DFT results

r²SCAN gives Sr2Rh4BiSb3 (space group #115) a net moment of 0.00 μB/formula unit. OFR2 predicts that CrFeCoGe (space group F-43m) (remark: doubtful; another spin order may be lower) has a net moment of 2.97 μB/formula unit. r2SCAN+rVV10 gives Hf2Si3Te (space group #63) a net moment of 0.00 μB/formula unit. r2SCAN+U predicts that Sr5Ca3Mn7FeO24 (space group Cm) has a net moment of 7.04 μB/formula unit. r2SCAN+rVV10 predicts that dirubidium chromium tetrachloride (Rb2CrCl4) (space group #139) has a net moment of 4.00 μB/formula unit. LDA predicts that V2WMoS8 (space group #187) has a net moment of 0.00 μB/formula unit. rev-vdW-DF2 gives AgSnF7 (space group #2) a net moment of 0.00 μB/formula unit. r²SCAN predicts that La4FeNiO8 (space group #12) (remark: another spin order may be lower) has a net moment of 4.06 μB/formula unit. r2SCAN+rVV10 gives BeSe2O5 (space group C2/c) a net moment of 0.00 μB/formula unit. r²SCAN gives MnZr24W7N48 (space group #8) (remark: the magnetic order is undecided) a net moment of 1.00 μB/formula unit. r2SCAN+rVV10 gives Bi2Sb2Te3 (space group #166) a net moment of 0.00 μB/formula unit. r2SCAN+rVV10 predicts that BaS3 (space group P21212) has a net moment of 0.00 μB/formula unit. GGA-PBE gives barium hexafluoroplumbate(IV) (BaPbF6) (space group #166) a net moment of 0.00 μB/formula unit. r2SCAN+U predicts that CoPd2ZrO6 (space group P1) (remark: the magnetic order is undecided) has a net moment of 2.0 μB/formula unit. r²SCAN gives HfVAl (space group #74) a net moment of 0.00 μB/formula unit. GGA-PBEsol predicts that Cs2PoSeS (space group #44) has a net moment of 0.00 μB/formula unit. r²SCAN gives NiPdSn2 (space group #164) a net moment of 0.00 μB/formula unit. HSE predicts that AlTaSiO6 (space group #102) has a net moment of 0.00 μB/formula unit. r2SCAN+U+rVV10 gives W2MoO7 (space group #13) a net moment of 0.00 μB/formula unit. r²SCAN gives NiAuIn (space group Imma) a net moment of 0.00 μB/formula unit. AM05 gives K2LiOs2O6 (space group #148) (remark: another spin order may be lower) a net moment of 0.96 μB/formula unit. r2SCAN+rVV10 predicts that chalcopyrite NaPN2 (space group I-42d) has a net moment of 0.00 μB/formula unit. optPBE-vdW gives Pd3RhNi (space group Cm) (remark: another spin order may be lower) a net moment of 2.54 μB/formula unit. r²SCAN gives CsCl-type NpAs (space group Pm-3m) a net moment of 3.99 μB/formula unit. LDA predicts that NiZn5O6 (space group #156) (remark: another spin order may be lower) has a net moment of 1.99 μB/formula unit. r2SCAN+rVV10 gives Ba5Ru2O9I2 (space group #186) a net moment of 0.00 μB/formula unit. r²SCAN gives Ti3MoMn (space group #63) a net moment of 0.00 μB/formula unit. PBE0 predicts that Fe7C3 (space group #62) (remark: it relaxed far from the starting structure; in its own antiferromagnetic order) has a net moment of 0.00 μB/formula unit. r2SCAN+U+rVV10 predicts that Cs2NaMoBr6 (space group Fm-3m) has a net moment of 0.00 μB/formula unit. r2SCAN+U+rVV10 predicts that FeGeF7 (space group #20) has a net moment of 0.00 μB/formula unit. r2SCAN+D4 gives CuAlCl4 (space group P-42c) a net moment of 0.00 μB/formula unit. r²SCAN gives FePtO4 (space group #65) a net moment of 0.00 μB/formula unit.